## ZrNiCuGa (F-43m)
r2SCAN results
energy above hull: 64 meV/atom
cohesive energy: 4.72 eV/atom
states at Fermi level: 0.36 per eV per atom
unenhanced Sommerfeld coefficient: 3.36 mJ/(mol K²)
density: 8.22 g/cm³

## Ti5Ge2Sb (I4/mcm)
r2SCAN results
energy above hull: 26 meV/atom
cohesive energy: 4.89 eV/atom
states at Fermi level: 0.93 per eV per atom
unenhanced Sommerfeld coefficient: 17.52 mJ/(mol K²)
density: 6.22 g/cm³
formation energy with spin-orbit coupling: -0.677 eV/atom

## Ca2PdPtH6 (Fm-3m, cubic)
r2SCAN results
energy above hull: 14 meV/atom
cohesive energy: 3.40 eV/atom
states at Fermi level: 0.14 per eV per atom
unenhanced Sommerfeld coefficient: 3.3 mJ/(mol K²)
density: 6.30 g/cm³
formation energy with spin-orbit coupling: -0.592 eV/atom

## Cs3Y2ZrTe6 (C2/m, monoclinic)
r²SCAN+rVV10 results
energy above hull: 40 meV/atom
cohesive energy: 4.15 eV/atom
states at Fermi level: 0.12 per eV per atom
unenhanced Sommerfeld coefficient: 3.4 mJ/(mol K²)
density: 5.27 g/cm³
formation energy with spin-orbit coupling: -1.475 eV/atom

## Y2Ni3RuP4 (P-4m2)
r2SCAN results
energy above hull: 64 meV/atom
cohesive energy: 5.25 eV/atom
states at Fermi level: 0.22 per eV per atom
unenhanced Sommerfeld coefficient: 5.1 mJ/(mol K²)
density: 6.61 g/cm³

## ordered LaAs0.25P0.75 (Cmmm, orthorhombic)
r²SCAN+rVV10 results
energy above hull: 3 meV/atom
cohesive energy: 5.65 eV/atom
states at Fermi level: 0.017 per eV per atom
unenhanced Sommerfeld coefficient: 0.08 mJ/(mol K²)
density: 5.34 g/cm³

## La3Au2Ga4 (C2/m, monoclinic)
r2SCAN results
energy above hull: 39 meV/atom
cohesive energy: 4.17 eV/atom
states at Fermi level: 0.50 per eV per atom
unenhanced Sommerfeld coefficient: 10.53 mJ/(mol K²)
density: 8.55 g/cm³
formation energy with spin-orbit coupling: -0.854 eV/atom

## Pd2CuAg (R-3m, rhombohedral)
r2SCAN results
energy above hull: 27 meV/atom
cohesive energy: 3.81 eV/atom
states at Fermi level: 0.47 per eV per atom
unenhanced Sommerfeld coefficient: 4.40 mJ/(mol K²)
density: 10.87 g/cm³

## Mg12InSn3 (P4/mmm, tetragonal)
r2SCAN results
energy above hull: 40 meV/atom
cohesive energy: 2.18 eV/atom
states at Fermi level: 0.38 per eV per atom
unenhanced Sommerfeld coefficient: 14.2 mJ/(mol K²)
density: 3.58 g/cm³
formation energy with spin-orbit coupling: -0.134 eV/atom

## Y3Zr4 (P63/m, hexagonal)
r2SCAN results
energy above hull: 95 meV/atom
cohesive energy: 4.92 eV/atom
states at Fermi level: 1.42 per eV per atom
unenhanced Sommerfeld coefficient: 23.38 mJ/(mol K²)
density: 5.55 g/cm³

## Ba3IrZn2 (Pnma, orthorhombic)
r2SCAN results
energy above hull: 31 meV/atom
cohesive energy: 2.96 eV/atom
states at Fermi level: 0.77 per eV per atom
unenhanced Sommerfeld coefficient: 10.92 mJ/(mol K²)
density: 5.95 g/cm³
formation energy with spin-orbit coupling: -0.252 eV/atom

## Ba4Au3Bi (I4/mmm, tetragonal)
r2SCAN results
energy above hull: 67 meV/atom
cohesive energy: 3.45 eV/atom
states at Fermi level: 0.67 per eV per atom
unenhanced Sommerfeld coefficient: 12.56 mJ/(mol K²)
density: 8.17 g/cm³
formation energy with spin-orbit coupling: -0.841 eV/atom

## CoNi14Zn (Amm2, orthorhombic)
r2SCAN results
energy above hull: 38 meV/atom
cohesive energy: 4.46 eV/atom
states at Fermi level: 1.08 per eV per atom
unenhanced Sommerfeld coefficient: 40.6 mJ/(mol K²)
density: 9.20 g/cm³

## HfIrAl5 (P4/mmm)
r2SCAN results
energy above hull: 29 meV/atom
cohesive energy: 5.12 eV/atom
states at Fermi level: 0.32 per eV per atom
unenhanced Sommerfeld coefficient: 5.32 mJ/(mol K²)
density: 7.14 g/cm³
formation energy with spin-orbit coupling: -0.618 eV/atom

## Ti3Ni2Al (Pmc21, orthorhombic)
r2SCAN results
energy above hull: 87 meV/atom
cohesive energy: 4.85 eV/atom
states at Fermi level: 0.59 per eV per atom
unenhanced Sommerfeld coefficient: 8.28 mJ/(mol K²)
density: 5.50 g/cm³

## Mo2Cu3Ga8 (I-43d)
r2SCAN results
energy above hull: 0.0 meV/atom
cohesive energy: 3.71 eV/atom
states at Fermi level: 0.27 per eV per atom
unenhanced Sommerfeld coefficient: 8.2 mJ/(mol K²)
density: 7.41 g/cm³

## KCe2Se3 (P63/mmc)
r²SCAN+rVV10 results
energy above hull: 18 meV/atom
cohesive energy: 5.00 eV/atom
states at Fermi level: 0.39 per eV per atom
unenhanced Sommerfeld coefficient: 5.52 mJ/(mol K²)
density: 5.18 g/cm³

## Ba3ScIn4 (P4/mmm, tetragonal)
r2SCAN results
energy above hull: 84 meV/atom
cohesive energy: 2.96 eV/atom
states at Fermi level: 0.68 per eV per atom
unenhanced Sommerfeld coefficient: 12.88 mJ/(mol K²)
density: 5.69 g/cm³

## VRhSb (F-43m, cubic)
r2SCAN results
energy above hull: 3 meV/atom
cohesive energy: 4.66 eV/atom
states at Fermi level: 0.59 per eV per atom
unenhanced Sommerfeld coefficient: 4.17 mJ/(mol K²)
density: 8.20 g/cm³
formation energy with spin-orbit coupling: -0.440 eV/atom

## Ti2NbP2 (P4/mbm, tetragonal)
r2SCAN results
energy above hull: 74 meV/atom
cohesive energy: 5.63 eV/atom
states at Fermi level: 0.60 per eV per atom
unenhanced Sommerfeld coefficient: 7.10 mJ/(mol K²)
density: 5.65 g/cm³

## LaSc2Ge4 (Immm, orthorhombic)
r2SCAN results
energy above hull: 50 meV/atom
cohesive energy: 4.72 eV/atom
states at Fermi level: 0.38 per eV per atom
unenhanced Sommerfeld coefficient: 6.23 mJ/(mol K²)
density: 5.71 g/cm³

## NbCuAl2 (P4/mmm, tetragonal)
r2SCAN results
energy above hull: 39 meV/atom
cohesive energy: 4.77 eV/atom
states at Fermi level: 0.25 per eV per atom
unenhanced Sommerfeld coefficient: 2.36 mJ/(mol K²)
density: 5.92 g/cm³

## Na5W14O44 (P-1, triclinic)
r²SCAN+U results
energy above hull: 10 meV/atom
states at Fermi level: 0.05 per eV per atom
unenhanced Sommerfeld coefficient: 6.9 mJ/(mol K²)
density: 6.63 g/cm³
states at Fermi level with spin-orbit coupling: 0.08 per eV per atom

## Zn13In (Fm-3c, cubic)
r2SCAN results
energy above hull: 6 meV/atom
cohesive energy: 1.53 eV/atom
states at Fermi level: 0.18 per eV per atom
unenhanced Sommerfeld coefficient: 6.0 mJ/(mol K²)
density: 7.21 g/cm³

## Ba2Pd4Ge3As (P-4m2, tetragonal)
r2SCAN results
energy above hull: 65 meV/atom
cohesive energy: 4.21 eV/atom
states at Fermi level: 0.48 per eV per atom
unenhanced Sommerfeld coefficient: 11.3 mJ/(mol K²)
density: 7.78 g/cm³

## MgCo4In (F-43m, cubic)
r2SCAN results
energy above hull: 88 meV/atom
cohesive energy: 3.79 eV/atom
states at Fermi level: 0.86 per eV per atom
unenhanced Sommerfeld coefficient: 12.18 mJ/(mol K²)
density: 7.58 g/cm³

## Ce3Ga4Cl (I4/mcm, tetragonal)
r2SCAN results
energy above hull: 0.0 meV/atom
cohesive energy: 4.14 eV/atom
states at Fermi level: 0.44 per eV per atom
unenhanced Sommerfeld coefficient: 8.24 mJ/(mol K²)
density: 6.62 g/cm³

## Mg14AgGa (Amm2, orthorhombic)
r2SCAN results
energy above hull: 50 meV/atom
cohesive energy: 1.87 eV/atom
states at Fermi level: 0.36 per eV per atom
unenhanced Sommerfeld coefficient: 13.8 mJ/(mol K²)
density: 2.50 g/cm³

## Nb3W2Mo4 (P-3m1, trigonal)
r2SCAN results
energy above hull: 9 meV/atom
cohesive energy: 6.52 eV/atom
states at Fermi level: 0.45 per eV per atom
unenhanced Sommerfeld coefficient: 9.54 mJ/(mol K²)
density: 11.63 g/cm³
formation energy with spin-orbit coupling: -0.100 eV/atom

## Ir3Te2Se4 (C2/m, monoclinic)
r2SCAN results
energy above hull: 25 meV/atom
cohesive energy: 4.37 eV/atom
states at Fermi level: 0.25 per eV per atom
unenhanced Sommerfeld coefficient: 5.22 mJ/(mol K²)
density: 9.88 g/cm³
formation energy with spin-orbit coupling: -0.360 eV/atom

## Y2RuRhAl (Imm2)
r2SCAN results
energy above hull: 0.0 meV/atom
cohesive energy: 5.45 eV/atom
states at Fermi level: 0.51 per eV per atom
unenhanced Sommerfeld coefficient: 5.95 mJ/(mol K²)
density: 6.78 g/cm³

## Hf2V3Ni (R-3m, rhombohedral)
r2SCAN results
energy above hull: 1 meV/atom
cohesive energy: 5.40 eV/atom
states at Fermi level: 0.89 per eV per atom
unenhanced Sommerfeld coefficient: 12.60 mJ/(mol K²)
density: 10.14 g/cm³
formation energy with spin-orbit coupling: -0.170 eV/atom